At the r²SCAN+U level, monoclinic K3Ag2PuBr9 (space group #12) shows a distance to the convex hull of 53 meV per atom, a DOS at the Fermi level of 0.39 per eV per atom, a band value of the electronic specific heat coefficient of 13.8 mJ/(mol K²), a mass per unit volume of 4.29 g cm⁻³ and a D(E_F) with spin-orbit interaction of 0.39 per eV per atom.
According to r²SCAN, monoclinic La3FeC4 (space group #12) has a distance to the convex hull of 38 meV per atom, a cohesive energy of 6.10 eV/atom, a DOS at the Fermi level of 0.31 per eV per atom, a band value of the electronic specific heat coefficient of 5.84 mJ/(mol K²) and a mass per unit volume of 6.25 g cm⁻³.
According to r²SCAN, tetragonal Ti4Nb4Ir (space group #139) has a distance to the convex hull of 41 meV per atom, a cohesive energy of 5.96 eV/atom, a DOS at the Fermi level of 1.39 per eV per atom, a band value of the electronic specific heat coefficient of 29.61 mJ/(mol K²), a mass per unit volume of 8.27 g cm⁻³ and a DFT+SOC formation energy of -0.232 eV/atom.
At the r²SCAN+rVV10 level, orthorhombic La2ZnP (space group #63) shows a distance to the convex hull of 47 meV per atom, a cohesive energy of 4.44 eV/atom, a DOS at the Fermi level of 0.77 per eV per atom, a band value of the electronic specific heat coefficient of 7.24 mJ/(mol K²) and a mass per unit volume of 5.54 g cm⁻³.
At the r²SCAN level, tetragonal YCu4Si3 (space group #123) shows a distance to the convex hull of 38 meV per atom, a cohesive energy of 4.59 eV/atom, a DOS at the Fermi level of 0.29 per eV per atom, a band value of the electronic specific heat coefficient of 5.52 mJ/(mol K²) and a mass per unit volume of 5.96 g cm⁻³.
According to r²SCAN, monoclinic Na2PuSnS4 (space group #10) has a distance to the convex hull of 47 meV per atom, a cohesive energy of 3.93 eV/atom, a DOS at the Fermi level of 0.29 per eV per atom, a band value of the electronic specific heat coefficient of 5.60 mJ/(mol K²), a mass per unit volume of 4.82 g cm⁻³ and a DFT+SOC formation energy of -1.360 eV/atom.
At the r²SCAN level, Zr3Ru2 (space group P4/mmm) shows a distance to the convex hull of 12 meV per atom, a cohesive energy of 6.50 eV/atom, a DOS at the Fermi level of 0.38 per eV per atom, a band value of the electronic specific heat coefficient of 4.55 mJ/(mol K²) and a mass per unit volume of 8.58 g cm⁻³.
According to r²SCAN, hexagonal ScRhP (space group #189) has a distance to the convex hull of 7 meV per atom, a cohesive energy of 5.67 eV/atom, a DOS at the Fermi level of 0.62 per eV per atom, a band value of the electronic specific heat coefficient of 4.41 mJ/(mol K²) and a mass per unit volume of 6.58 g cm⁻³.